Simulation summary

## ReGaSi [P4/nmm]
HSE06+SOC results
undoped Seebeck coefficient (300 K): 288 μV/K
undoped Seebeck coefficient (600 K): 90 μV/K
undoped Seebeck coefficient (900 K): 40 μV/K

## half-Heusler DyNiBi
r2SCAN+SOC results
remark: The undoped crystal's own electrons and holes change the coefficient by 10 μV/K or more up to 10¹⁸ per cm³ at 300 K, up to 10¹⁹ at 600 K and up to 10²⁰ at 900 K, and the second set's often at heavier doping and lower temperature too. Those values, of which some even have their sign reversed, hang on the gap, and on giving electrons and holes the same relaxation time. In the DFT code and without spin-orbit coupling, HSE06 gives these bands a gap of 0.31 eV
undoped Seebeck coefficient (300 K): 63 μV/K
undoped Seebeck coefficient (600 K): 3 μV/K
undoped Seebeck coefficient (900 K): -17 μV/K